First-principles data

ScGa$_{3}$O$_{5}$ [C2/m]
functional: DFT-HSE06
formation energy: -2.30 eV per atom

BaP$_{10}$ [Cmc2$_{1}$]
functional: DFT-r2SCAN
remark: without LO-TO splitting
highest zone-center phonon frequency: 484 cm⁻¹